DFT results

Q: What does HSE06 give for LiF [Fm-3m]?
A: The net magnetic moment is 0.00 μB/formula unit.

Q: What does r²SCAN give for tetragonal intermetallic MgMn2Ni4Sn [No. 123]?
A: The total spin moment is 9.81 μB/formula unit.

Task: estimate the r²SCAN result for KMnCO3F [P-6m2] (remark: not the ground state).
Answer: net moment per formula unit 5.00 μB

Task: estimate the PBEsol result for cubic intermetallic V2CoMg [No. 216] (remark: doubtful: a reported test of magnetic order or of stability may not show what is said of it; another spin order may be lower).
Answer: net magnetic moment 2.92 μB/formula unit

Q: What does r²SCAN+rVV10 give for Cs6PdTa4F28 [P-1]?
A: The magnetic moment is 0.00 μB per formula unit.

Q: What does r²SCAN+rVV10 give for orthorhombic sodium uranium vanadium oxide (NaUVO6) [No. 63]?
A: The magnetic moment is 0.00 μB/formula unit.

Task: estimate the r²SCAN result for monoclinic RbTlC4O4 [No. 12].
Answer: magnetic moment 0.00 μB/formula unit

Q: What does r²SCAN+rVV10 give for orthorhombic radium tungsten oxide (Ra2WO5) [No. 62]?
A: The net magnetic moment is 0.00 μB per formula unit.

Q: What does r²SCAN+rVV10 give for tetragonal barium bismuth oxide (Ba4Bi2O) [No. 122]?
A: The total spin moment is 0.00 μB/formula unit.

Q: What does r²SCAN give for LiVSi2O6 clinopyroxene [No. 15] (remark: other calculations of this phase find no net moment)?
A: The magnetic moment is 2.0 μB/formula unit.

Task: estimate the HSEsol result for cubic Cu24Ta7PSe32 [No. 215].
Answer: total magnetization per formula unit 0.00 μB

Q: What does v2-sregTM give for trigonal barium cobalt vanadium oxide (Ba3CoV2O9) [No. 164] (remark: another spin order may be lower)?
A: The net magnetic moment is 3.0 μB per formula unit.

Q: What does r²SCAN give for Rh3B [Pnma]?
A: The magnetic moment is 0.00 μB/formula unit.

Q: What does r²SCAN give for monoclinic KCrUO6(NO3) [No. 14] (remark: the magnetic order is undecided)?
A: The total magnetic moment is 0.00 μB per formula unit.

Q: What does PBEsol give for MoMn2Pt [C2/m] (remark: another spin order may be lower)?
A: The magnetic moment is 1.83 μB per formula unit.

Q: What does r²SCAN give for tetragonal intermetallic Lu3Zr4Pd8 [No. 139]?
A: The magnetic moment per formula unit is 0.00 μB.

Task: estimate the r²SCAN+U result for triclinic Li4Ni3Ti3Sb2O16 [No. 1].
Answer: net moment 0.00 μB/formula unit

Q: What does revPBE give for FeNi [P3m1] (remark: another spin order may be lower)?
A: The magnetic moment per formula unit is 3.23 μB.

Q: What does r²SCAN give for CoCu3Be4 [Im-3m]?
A: The net moment per formula unit is 1.32 μB.

Task: estimate the r²SCAN result for Ba6PtZn2 [P21/c].
Answer: net moment 0.07 μB/formula unit

Q: What does r²SCAN give for tetragonal intermetallic NdMn4Al8 [No. 139] (remark: 4f moments left out)?
A: The magnetic moment is 0.00 μB per formula unit.

Q: What does r²SCAN+rVV10 give for trigonal rubidium vanadium oxide (Rb3V5O14) [No. 157]?
A: The magnetic moment is 0.00 μB per formula unit.

Q: What does PBEsol+SOC give for Na3Li3Zn2NiO6 [P31m] (remark: another spin order may be lower)?
A: The net magnetisation is 2.00 μB per formula unit.

Q: What does r²SCAN give for tetragonal Sr4CoFeGa2As2O6 [No. 115]?
A: The magnetic moment is 0.00 μB per formula unit.